DFT results

r²SCAN run on Cu2ZnAl (space group P4/mmm, #123) finished: reflectivity at 450 nm = 65 %, reflectivity at 550 nm = 61 %, reflectivity at 633 nm = 56 %, reflectivity at 650 nm = 55 %
r²SCAN run on Y4ScZn5 (space group P4/mmm, #123) finished: reflectivity at 450 nm = 49 %, reflectivity at 550 nm = 49 %, reflectivity at 633 nm = 49 %, reflectivity at 650 nm = 49 %
r²SCAN run on Hf3NbZn12 (space group P4/mmm, #123) finished: reflectivity at 450 nm = 41 %, reflectivity at 550 nm = 41 %, reflectivity at 633 nm = 50 %, reflectivity at 650 nm = 51 %
r²SCAN run on Ta2Nb3W (space group Cmmm) finished: reflectivity at 450 nm = 52 %, reflectivity at 550 nm = 52 %, reflectivity at 633 nm = 52 %, reflectivity at 650 nm = 52 %